DFT results

Within r2SCAN, Y4Ga4O11 (P1) is found to have a density of 6.06 g/cm³, an energy above competing phases of 144 meV/atom and a cohesive energy of 5.96 eV/atom. Within r2SCAN+rVV10, Ba2InTaO6 (Fm-3m) is found to have a density of 7.80 g/cm³, an energy above competing phases of -78 meV/atom and a cohesive energy of 6.31 eV/atom. Within r2SCAN, Y2ScZn (P4mm) is found to have a density of 4.62 g/cm³. Within PBEsol, TiNb3O (P4/nmm) is found to have a density of 7.89 g/cm³, an energy above competing phases of 134 meV/atom and a states at Fermi level of 0.90 per eV per atom.